## CoIrAl₂ [Fm3̄m]
r²SCAN results
interband ε_2 at 3 eV: 11
interband ε_2 at 5 eV: 6.8

## TiTaNbRh [F4̄3m]
r²SCAN results
interband ε_2 at 3 eV: 17
interband ε_2 at 5 eV: 13

## LiPt2CdH [P4/mmm]
r²SCAN results
interband ε_2 at 0.5 eV: 23
interband ε_2 at 0.75 eV: 10
interband ε_2 at 1 eV: 6.6
interband ε_2 at 1.25 eV: 6.2
interband ε_2 at 1.5 eV: 6.9
interband ε_2 at 2 eV: 13

## Mg₂Zn₂In₃ [Cmmm]
r²SCAN results
interband ε_2 at 0.5 eV: 109
interband ε_2 at 0.75 eV: 95
interband ε_2 at 1 eV: 77
interband ε_2 at 1.25 eV: 46
interband ε_2 at 1.5 eV: 36
interband ε_2 at 2 eV: 24

## KCr2O4 [P2/m]
r2SCAN+U results
interband ε_2 at 0.5 eV: 5.7
interband ε_2 at 0.75 eV: 2.0
interband ε_2 at 1 eV: 1.4
interband ε_2 at 1.25 eV: 1.0
interband ε_2 at 1.5 eV: 0.83
interband ε_2 at 2 eV: 0.60

## MgNi₃N [Pm3̄m]
r²SCAN results
interband ε_2 at 3 eV: 10
interband ε_2 at 5 eV: 6.4

## ordered Ba₀.₅Ca₀.₅B₆ [Fm3̄m]
r²SCAN results
interband ε_2 at 3 eV: 5.9
interband ε_2 at 5 eV: 8.3

## HfZr₂NiCu₂In₃ [Amm2]
r²SCAN results
interband ε_2 at 3 eV: 14
interband ε_2 at 5 eV: 10